First-principles data

Ba2HgO2Br2 [C2/m] / HSE06 / shortest distance between two atoms 1.988 Å
Ag₂AuF₆Ga [C2/m, No. 12] / HSE06 / shortest distance between two atoms 1.871 Å